Compound	Symmetry	Case	Theory	Remark	Lowest stable net charge [e]
hexagonal lanthanum oxide	P$\bar{3}$m1, no. 164	hydrogen–hafnium complex ($\mathrm{H_{i}}$–$\mathrm{Hf_{La}}$)	HSE06 hybrid DFT	a level of Hf_La–H_i(-2) may be missing; shallow levels aren't counted	-2
sapphire (alumina)	-	vacancy–calcium complex ($\mathrm{V_{Al}}$–$\mathrm{Ca_{Al}}$)	HSE06 hybrid DFT	Ca_Al–v_Al(-4) may not be converged; Ca_Al–v_Al can rearrange into a lower defect; shallow levels aren't counted	-4
monoclinic hafnium oxide	P2$_1$/c, no. 14	titanium–calcium complex ($\mathrm{Ti_{Hf}}$–$\mathrm{Ca_{Hf}}$)	HSE06 hybrid DFT	shallow levels aren't counted	-3